First-principles data

Pm-3m NbRh3(111) on P63/mmc Ru(0001) / r2SCAN+rVV10 / work of separation: 5.77 J/m² / shortest distance across: 2.66 Å / contact potential: -0.00979 eV
Fddd TiSi2(001) on I4/mcm CsN3(110) / r2SCAN+rVV10 (remark: this method failed a lab check: work of separation) / work of separation: 0.39 J/m²
rutile-type IrO2(110) deposited on monoclinic As2Te3(001) / r2SCAN+rVV10 (remark: this method failed a lab check: work of separation) / work of separation: 1.37 J/m²
K(110) on a C-terminated Ti3AlC(111) substrate / r2SCAN+rVV10 / work of separation: 1.32 J/m² / work of adhesion (at most twice the metal's surface energy): 0.26 J/m² / contact angle: 0 degrees / spacing: 2.09 Å